Computed values

| compound | symmetry | functional | calculated band gap [eV] |
|---|---|---|---|
| AlGaN2 | Pmc21 | HSE06 | 4.38 |